AlSc₅N₆ (C2/m, monoclinic) / PBEsol / volume of the unit cell 257.0 Å³ / number of atoms in the cell 24
IrCa₂Sr₃ (C2/c, monoclinic) / r2SCAN+rVV10 / volume of the unit cell (24 atoms) 1011 Å³
MoZrTi₂S₈ (P2/m, monoclinic) / rVV10 / volume of the unit cell 241.6 Å³ / number of atoms in the cell 12
Ag₂Y₃La (P4/mmm, tetragonal) / r2SCAN / volume of the unit cell 166.5 Å³ / number of atoms in the cell 6
Ru₁₆CuBa₇O₄₈ (Cm, monoclinic) / r2SCAN+U / volume of the unit cell (144 atoms) 2156 Å³
MgPbS2 (R-3m) / HSE06 / volume of the unit cell (hexagonal axes, 12 atoms) 263.4 Å³
ZnCdGeSe₄ (I4̄, tetragonal) / r2SCAN+rVV10 / volume of the unit cell 351.1 Å³ / number of formula units Z 2 / volume per atom 25.08 Å³
Nb₄Al (C2/m, monoclinic) / PET-OMat-S (machine-learned potential) / volume of the unit cell 178.7 Å³ / number of atoms in the cell 10 / volume per atom 17.87 Å³
TlV₂O₁₃I₃ (Ima2, orthorhombic) / r2SCAN+rVV10 / volume of the unit cell 1112 Å³ / number of formula units Z 4
RuO₂ (Pbcn, orthorhombic) / r2SCAN / volume of the unit cell 124.1 Å³ / number of atoms in the cell 12 / volume per atom 10.34 Å³
VCr2Ge2 (Pbcm) / r2SCAN / volume of the unit cell 299.8 Å³ / number of formula units Z 4
A15 Nb3Ga (Pm-3n) / PET-OMAD-S (machine-learned potential) / volume of the unit cell (Z = 2) 134.4 Å³